Computed values

| Crystal | Space group | Theory | Remark | Result |
|---|---|---|---|---|
| CuNi₃O₇ | P1̄ | r2SCAN meta-GGA | - | volume of the unit cell 226.4 Å³; number of atoms in the cell 22; volume per atom 10.29 Å³ |
| TaWCo2 | P21/m | DFT (PBEsol) | - | volume of the unit cell (Z = 2) 106.6 Å³; volume per atom 13.32 Å³ |
| Ca2LaNbO6 | C2/m | r2SCAN+D3(BJ)-ATM | - | volume of the unit cell 283.7 Å³; number of atoms in the cell 20 |
| C₈H₄N₄O₂Pb | C222₁ | r2SCAN+rVV10 | - | volume of the unit cell 876.3 Å³; number of atoms in the cell 76; volume per atom 11.53 Å³ |
| Bi₂S₂Te | Cm | HSE06+D3 | - | volume of the unit cell (10 atoms) 287.9 Å³; volume per atom 28.79 Å³ |
| CaBeZn₂S₄ | I4̄2m | PET-OMat-S (machine-learned potential) | - | volume of the unit cell 329.1 Å³; number of atoms in the cell 16 |
| C6H15N3O7 | P21 | HSE06+D3(BJ) | - | volume of the unit cell (62 atoms) 537.9 Å³ |
| Mo3Si4 | I4/mmm | r2SCAN meta-GGA | - | volume of the unit cell (14 atoms) 191.5 Å³ |
| Ti₆CoAs₂ | P6̄2m | r2SCAN meta-GGA | - | volume of the unit cell 139.2 Å³; number of atoms in the cell 9; volume per atom 15.47 Å³ |
| Ag₃SnP₇ | P2₁/m | MACE-MPA-0 (machine-learned potential) | - | volume of the unit cell 453.0 Å³; number of atoms in the cell 22 |
| scheelite-type lead molybdate | - | r2SCAN meta-GGA | - | volume of the unit cell 359.5 Å³; number of formula units Z 4 |
| Cs₂LiIrBr₆ | P3̄m1 | rev-vdW-DF2 | - | volume of the unit cell (10 atoms) 312.9 Å³ |
| BaCa₃Al₈ | P3m1 | r2SCAN meta-GGA | - | volume of the unit cell 269.6 Å³; number of formula units Z 1 |
| Rb2NaAlCl6 | Fm-3m | r2SCAN+rVV10 | - | volume of the unit cell (Z = 4) 1005 Å³; volume per atom 25.13 Å³ |
| MoGaB | P3̄m1 | r2SCAN meta-GGA | - | volume of the unit cell 75.12 Å³; number of atoms in the cell 6 |
| In₂Al₅P₃As₄ | R3m | SevenNet-0 (machine-learned potential) | - | volume of the unit cell (hexagonal axes) 1003 Å³; number of atoms in the cell 42; volume per atom 23.87 Å³ |
| TiSi₃O₈ | P3m1 | PBE+U | - | volume of the unit cell 233.2 Å³; number of atoms in the cell 12 |
| rubidium chlorate | R3m | r2SCAN meta-GGA | - | volume of the unit cell (hexagonal axes, 15 atoms) 259.5 Å³; volume per atom 17.30 Å³ |
| Ba₂LaCu₂NbO₈ | P4/mmm | MACE-MPA-0 (machine-learned potential) | - | volume of the unit cell (14 atoms) 197.4 Å³; volume per atom 14.10 Å³ |
| Mn₃Sn | P6₃/mmc | r2SCAN meta-GGA | doubtful | volume of the unit cell (Z = 2) 131.9 Å³ |
| SrLaZnNbO6 | P1 | DFT (PBEsol) | - | volume of the unit cell 126.0 Å³; number of formula units Z 1 |
| Cd2AsCl | P3m1 | PET-OMat-S (machine-learned potential) | - | volume of the unit cell (Z = 1) 124.9 Å³ |
| Fe₃Zn | Pm3̄m | r2SCAN meta-GGA | - | volume of the unit cell (4 atoms) 48.36 Å³ |
| Ca₃AgAl₅ | P3̄m1 | DFT (PBEsol) | - | volume of the unit cell 373.3 Å³; number of formula units Z 2 |
| Ca₂TiTaO₆ | I4/m | MACE-MPA-0 (machine-learned potential) | - | volume of the unit cell 243.4 Å³; number of formula units Z 2 |
| B11 TiAu | P4/nmm | DFT (PBE) | - | volume of the unit cell (Z = 2) 68.60 Å³; volume per atom 17.15 Å³ |
| Li₃Mn₂NiP₃ | P4/nmm | r2SCAN meta-GGA | - | volume of the unit cell 269.8 Å³; number of formula units Z 2; volume per atom 14.99 Å³ |
| MgMnSTe | P4/mmm | DFT (PBEsol) | not the ground state | volume of the unit cell 82.23 Å³; number of atoms in the cell 4; volume per atom 20.56 Å³ |
| Pb15CrS32 | I4 | HSE06 hybrid DFT | - | volume of the unit cell 2293 Å³; number of formula units Z 2 |
| Ni | Fm-3m | SCAN | - | volume of the unit cell 41.80 Å³; number of atoms in the cell 4 |
| MnFe | Cmme | PET-OMat-S (machine-learned potential) | - | volume of the unit cell 90.22 Å³; number of formula units Z 4 |
| CsCl-type AlRu | - | DFT (PBEsol) | - | volume of the unit cell (Z = 1) 26.41 Å³ |